DFT results

r²SCAN+rVV10 gives monoclinic C8H8Br2N4O2Re (C2/c) an effective DOS N_v (T = 300 K) of 1.5e+20 cm^-3, a ΔE to next VB (same spin) of 0.11 eV and an energy distance to the opposite-spin VBM of 0.21 eV.
r²SCAN+rVV10 gives Cs3Y2PuSe6 (C2/m) an effective DOS N_v (T = 300 K) of 1.2e+21 cm^-3, a ΔE to next VB (same spin) of 0.00 eV and an energy distance to the opposite-spin VBM of 0.93 eV.
r²SCAN+rVV10 gives trigonal SnMgNaCl6 (P-31c) an effective DOS N_v (T = 300 K) of 1.7e+21 cm^-3, a ΔE to next VB (same spin) of 0.00 eV and an energy distance to the opposite-spin VBM of 2.21 eV.
r²SCAN+U gives orthorhombic NbCrBiO6 (Cmm2) an effective DOS N_v (T = 300 K) of 7.6e+19 cm^-3, a ΔE to next VB (same spin) of 0.42 eV and an energy distance to the opposite-spin VBM of 0.27 eV.
r²SCAN+rVV10 predicts that rhombohedral PuY3K3S8 (R-3m) has an effective DOS N_v (T = 300 K) of 6.9e+19 cm^-3, a ΔE to next VB (same spin) of 0.00 eV and an energy distance to the opposite-spin VBM of 0.50 eV.
r²SCAN+rVV10 predicts that triclinic CoOs(NH3)6(SCN)6 (P-1) has an effective DOS N_v (T = 300 K) of 7.4e+20 cm^-3, a ΔE to next VB (same spin) of 0.09 eV and an energy distance to the opposite-spin VBM of 0.18 eV.
r²SCAN predicts that monoclinic TiPu2Tl3S6 (C2/m) has an effective DOS N_v (T = 300 K) of 2.2e+20 cm^-3, a ΔE to next VB (same spin) of 0.00 eV and an energy distance to the opposite-spin VBM of 1.02 eV.
r²SCAN+U gives MgCoFe4O8 (R3m) an effective DOS N_v (T = 300 K) of 1.3e+20 cm^-3, a ΔE to next VB (same spin) of 0.43 eV and an energy distance to the opposite-spin VBM of 0.78 eV.